- ordered Sn0.45Ge0.15Si0.4 (C2): PET-OMat-S (machine-learned potential) K_0 52 GPa
- CeMnGe (P4/nmm): DFT-r2SCAN worst-axis ρ_0λ 117 ×10⁻¹⁶ Ω m²
- Fe8MnNi (P3m1): DFT-PBEsol ΔE_f -0.01 eV atom⁻¹
- Pt4NiHg (P4/mmm), fixed Pt4NiZn cell: AM05+SOC net magnetization 0.11 μB/atom
- KAgPuTe3 (Cmcm): r²SCAN+rVV10 separation of the two highest valence bands in the VBM spin channel 0.00 eV
- BaSn2O3 (C2/c), at 2 GPa: DFT-r2SCAN theoretical lowest direct bandgap 1.807 eV
- C11H18CdO10 (P-1), (100) slab, outermost layer O (out of H2O), subsurface H (out of CH2), H (out of HO), CO2 (out of CHO2), H (out of CHO2), O (out of HO), CH (out of CH2), 2 H (out of H2O) and 2 C, from the bulk band edges: DFT-HSE06 surface ionization potential 6.54 eV
- Ra2UAmO6 (C2/m): r²SCAN+U ΔE_f -3.35 eV atom⁻¹
- Pb2YbSbO6 (C2/m): DFT-HSE06 theoretical minimum direct band gap 3.54 eV
- Na5TlF8 (I-4): DFT-r2SCAN phonon free energy at 50 K 41 meV atom⁻¹, phonon free energy at 100 K 39 meV atom⁻¹, phonon free energy at 200 K 24 meV atom⁻¹, phonon free energy at 298 K 1 meV atom⁻¹, phonon free energy at 600 K -114 meV atom⁻¹, phonon free energy at 1000 K -324 meV atom⁻¹
- NbZrW2C4 (Imma), Imma ordering, 46% unlike pairs: SCAN+rVV10 (remark: doubtful: it includes the strain energy of another functional's geometry) ΔE_f -0.31 eV atom⁻¹
- α-UO3 (P-3m1): r²SCAN+rVV10 shear modulus G 55 GPa, Young modulus 152 GPa
- KBa2ReO6 (Fm-3m): DFT-PBEsol lowest zone-centre optic mode frequency (negative when imaginary) -169.1 cm^-1, ⟨ε_∞⟩ 4.423, direction-averaged n(0) 2.103, n_e − n_o 0.000
- Zr2CuS4 (I4_1/amd), Cd_{Cu} center, substituted fraction x = 1/4: DFT-HSE06 DOS near E_F (about ±0.4 eV) 0.315 states/eV per atom
- MgNiRuSn (F-43m): DFT-r2SCAN ΔE_f -0.19 eV atom⁻¹
- TiInBi (Fddd): DFT-r2SCAN mean Bader effective charge Q_B of Ti 0.97 e, mean Bader effective charge Q_B of In -0.38 e, mean Bader effective charge Q_B of Bi -0.58 e
- Mn2P2S7 (C2): DFT-r2SCAN specific heat at constant volume at 298 K 0.592 J/g·K
- TiV2P (Cmcm): DFT-r2SCAN unscreened intraband plasma energy 3.47 eV, minimum unscreened plasma energy over polarizations 3.21 eV, lowest plasmon energy 20.56 eV, solar absorptance α_s (opaque) 43 %, visible light transmittance of a 10 nm film 19 %, bandwidth of hyperbolic dispersion 0.00 eV
- ScZr2Ge2 (P4/mbm): DFT-r2SCAN DOS at E_F 0.54 per eV per atom
- Ti4BiSb (I4mm): DFT-r2SCAN d ln μ/d ln V of the magnetic moment μ 2.65, bulk modulus of elasticity 89.9 GPa
- MoNi2Pd5 (Pbam): DFT-r2SCAN reflectance at a wavelength of 450 nm 69 %, reflectance at a wavelength of 550 nm 73 %, reflectance at a wavelength of 633 nm 73 %, reflectance at a wavelength of 650 nm 73 %
- NaIrSSe (R3m): DFT-HSE06 average volume per atom 23.0 Å³/atom
- natalyite (NaVSi2O6): r²SCAN+D3 ΔE_f -2.86 eV atom⁻¹
- InGaS3 (P61): DFT-r2SCAN largest electro-optic tensor element r_ij 1.36 pm/V, maximum electro-optic figure of merit n³r 17.7 pm/V, largest n³r divided by the dielectric constant along the field 1.40 pm/V
- LiCa3SbO6 (R-3c): DFT-r2SCAN average Bader volume of Li 3.3 Å^3, average Bader volume of Ca 11.9 Å^3, average Bader volume of Sb 8.5 Å^3, average Bader volume of O 15.0 Å^3
- Y4RuRh (I4_1/amd): DFT-r2SCAN Re ε_r at 633 nm wavelength -0.93, imaginary dielectric function ε_2(633 nm) 12
- Heusler MgNi2Sn: DFT-r2SCAN ΔE_f -0.23 eV atom⁻¹
- Ag2Bi2S3Cl2 (P-1): r²SCAN shifted to the HSE06 gap with spin–orbit coupling theoretical offset of the absorption onset above the band gap 0.22 eV, energy at which direct absorption first reaches 10 per micrometre 2.89 eV, absorption coefficient at 589 nm from direct transitions 0.00 per μm, limiting efficiency of a 0.5-micrometre-thick solar cell based on the direct absorption spectrum 13.6 %
- YAlCO (R-3m): DFT-HSE06 theoretical electronic band gap 1.34 eV
- Pt3S (Cmcm): DFT-PBEsol average volume per atom 15.9 Å³/atom
- Ba5CAs2 (C2/m): DFT-r2SCAN (remark: the magnetic order is undecided) net magnetization 0.11 μB/atom
- Cu3Al/a-HfO2: r²SCAN with HSE06 band edges (remark: a learned potential made the glass; doubtful) Schottky barrier Φ_p 4.014 eV